First-principles data

r²SCAN gives Th₂Al₂C₃ (Pnnm) a density of 8.32 g/cm³, an energy above competing phases of -42 meV/atom, a cohesive energy of 6.44 eV/atom and a states at Fermi level of 0.06 per eV per atom.